revTPSS gives MoSi2-type Al₂Os a unit cell volume of 82.56 Å³ and a number of atoms in the cell of 6.